DFT results

According to r²SCAN, orthorhombic Ta2Pd3S8 (space group Pbam) has a mean Bader charge (Pd) of 0.31 e, a mean Bader charge (Ta) of 2.06 e and a mean Bader charge (S) of -0.63 e.
At the r²SCAN level, monoclinic Rb2HPO4 (space group P21) shows a mean Bader charge (Rb) of 0.89 e, a mean Bader charge (H) of 0.64 e, a mean Bader charge (P) of 3.84 e and a mean Bader charge (O) of -1.56 e.